Calculations on intermetallic RuRhCo (P3m1) with PBEsol+DMFT yield an electronic specific-heat coefficient γ of 27.498 mJ/(mol K²). Calculations on iron cobalt phosphide (FeCoP2) (P2_1/m) with r2SCAN meta-GGA yield an energy above the hull (EAH) of 5 meV atom⁻¹, an energy of cohesion of 4.52 eV per atom, a DOS at the Fermi level of 0.23 per eV per atom, a γ_bare of 2.16 mJ/(mol K²) and a mass per unit volume of 6.56 g/cc. Calculations on tungsten hafnium niobium oxide (WHfNbO6) (P1) (keeping the WHfTiO6 lattice) with PBEsol+DMFT yield an electronic specific-heat coefficient γ of 18.711 mJ/(mol K²). Calculations on intermetallic Y2RhGa8 (P4/mmm) with r2SCAN meta-GGA yield an energy above the hull (EAH) of 32 meV atom⁻¹, an energy of cohesion of 3.90 eV per atom, a DOS at the Fermi level of 0.34 per eV per atom, a γ_bare of 8.8 mJ/(mol K²) and a mass per unit volume of 6.89 g/cc.